With r2SCAN, we obtain for orthorhombic ZrSc₃N₄ (#65) a per-axis rms displacement of Sc atoms from equilibrium at 298 K of 0.054 angstrom, a per-axis rms displacement of Zr atoms from equilibrium at 298 K of 0.050 angstrom and a per-axis rms displacement of N atoms from equilibrium at 298 K of 0.060 angstrom.

Calculations on tetragonal copper nitroprusside (CuFeC₅N₆O) (-2.4% biaxial strain in the (001) plane) with r²SCAN+rVV10 yield a volume per atom of 18.5 Å³/atom.

Calculations on LiY2AlO (P4/mmm) with r2SCAN yield an avg. Im ε_inter for λ from 800 to 2500 nm of 21.

With r²SCAN with HSE06 band edges, we obtain for La incorporated on the Ca sublattice (La_Ca) in perovskite HfCaS₃ (in the growth that favours it most) a formation energy ΔEf with the Fermi level at the center of the bandgap of -1.00 eV.